First-principles data

[GGA-PBEsol] LaY2Ga [Pmm2]: volume of the unit cell (4 atoms) = 109.6 Å³